Calculated properties

- double perovskite Ca2InTaO6: DFT (r2SCAN) cell volume 249.6 Å³, number of atoms in the cell 20
- TiRhNi2 (space group P4/mmm, No. 123): MACE-MPA-0 (machine-learned potential) volume of the conventional unit cell (Z = 1) 51.24 Å³, volume per atom 12.81 Å³
- CdMg2ZnTe4 (space group Cm): DFT-PBEsol conventional cell volume 515.0 Å³, number of atoms in the cell 16
- Ni2HfO5 (space group Pnnm, No. 58): r²SCAN+U unit cell volume (Z = 4) 305.0 Å³, volume per atom 9.530 Å³
- rock-salt InN: DFT-PBE conventional cell volume (Z = 4) 105.8 Å³
- WB4 (space group Immm, No. 71): DFT (r2SCAN) conventional cell volume 85.50 Å³, number of atoms in the cell 10, volume per atom 8.550 Å³
- Y3Mn4ZnAl (space group C2/m, No. 12): r²SCAN+rVV10 volume of the unit cell (36 atoms) 708.5 Å³
- Co2Al2Cr7S16 (space group R3m): DFT (r2SCAN) unit cell volume (hexagonal axes) 1439 Å³, number of atoms in the cell 81
- SrMn2P2 (space group P-3m1, No. 164): r²SCAN+rVV10 unit cell volume 104.2 Å³, number of formula units Z 1
- Cd5S3Se2 (space group I-4m2, No. 119): SevenNet-l3i5 (machine-learned potential) volume of the conventional unit cell 552.9 Å³, number of formula units Z 2
- CsRbSeF6 (space group P3m1, No. 156): DFT (r2SCAN) unit cell volume (Z = 1) 159.9 Å³
- Sb2O3 (space group Fdd2, No. 43): PBE+D3(BJ) unit cell volume 802.4 Å³, number of atoms in the cell 40
- C22H28MgN2O10 (space group P-1): r²SCAN+rVV10 conventional cell volume 579.6 Å³, number of formula units Z 1
- TiW (space group P4/nmm, No. 129): optB88-vdW unit-cell volume (4 atoms) 65.42 Å³, volume per atom 16.35 Å³
- c-BN: DFT-PBE cell volume V 47.55 Å³, number of formula units Z 4, volume per atom 5.943 Å³
- HfTa2C3 (space group P-3m1, No. 164): AM05 cell volume V (6 atoms) 67.65 Å³
- Ni2Cu2Al (space group I4/mmm, No. 139): DFT (r2SCAN) unit cell volume 113.1 Å³, number of formula units Z 2
- Co6Ta2O9(TeO3)2 (space group R32): r²SCAN+U+rVV10 volume of the unit cell (hexagonal axes) 926.2 Å³, number of formula units Z 3, volume per atom 12.35 Å³
- MgSn3Zn2O6 (space group P3m1, No. 156): DFT-PBE cell volume (12 atoms) 201.2 Å³, volume per atom 16.76 Å³
- SrPbZr2O6 (space group I-42m, No. 121): DFT-PBEsol cell volume (20 atoms) 276.9 Å³, volume per atom 13.84 Å³
- MgZnSe2 (space group P-4m2, No. 115): DFT-PBEsol conventional cell volume (4 atoms) 97.06 Å³
- Fe3Co4Ge2 (space group P-3m1, No. 164): PET-OMat-S (machine-learned potential) conventional cell volume (Z = 1) 105.3 Å³
- Au2CdHfSe2Te2 (space group Fmm2): r²SCAN+D3(BJ) cell volume (Z = 4) 938.2 Å³
- GeBiO2I (space group I4mm, No. 107): DFT-PBEsol unit cell volume 196.6 Å³, number of formula units Z 2
- Al4NPAs2 (space group P-4m2, No. 115): SCAN conventional cell volume 146.3 Å³, number of atoms in the cell 8
- BeAg2SnTe4 (space group Ama2, No. 40): DFT (r2SCAN) unit-cell volume 980.2 Å³, number of atoms in the cell 32
- Ta6CN2 (space group P-31m, No. 162): DFT (r2SCAN) cell volume 121.4 Å³, number of atoms in the cell 9
- Li3ScCl6 (space group C2/m, No. 12): DFT (r2SCAN) conventional cell volume 413.2 Å³, number of formula units Z 2
- Nb3WMo4 (space group P4/mmm, No. 123): DFT (r2SCAN) volume of the conventional unit cell 131.5 Å³, number of atoms in the cell 8
- Li2MgSiO4 (space group I-4, No. 82): DFT (r2SCAN) unit-cell volume (16 atoms) 164.2 Å³
- Mn5PdCo6 (space group Cmmm, No. 65): MACE-MPA-0 (machine-learned potential) unit cell volume 291.0 Å³, number of formula units Z 2
- 2H-SnS2 (space group P-3m1): PET-MAD-S 1.6+D3(BJ) (machine-learned potential) cell volume 68.67 Å³, number of atoms in the cell 3, volume per atom 22.89 Å³